DFT results

Fr2Cu3CoF12 (C2/m)
functional: r2SCAN+U
total DOS at the Fermi energy: 0.06 per eV per atom
bare electronic specific heat coefficient γ: 2.7 mJ/(mol K²)
calculated density: 5.60 g/cm3
E$_{form}$ (SOC): -2.229 eV/atom
N(E$_{F}$) including spin-orbit coupling: 0.06 per eV per atom

GeAsTe3 (P-31m)
functional: r2SCAN+rVV10
phonon entropy at 50 K: 44.5 J/(mol K)
phonon entropy at 100 K: 101.5 J/(mol K)
phonon entropy at 200 K: 177.0 J/(mol K)
phonon entropy at 298 K: 224.0 J/(mol K)
phonon entropy at 600 K: 310.0 J/(mol K)
phonon entropy at 1000 K: 373.0 J/(mol K)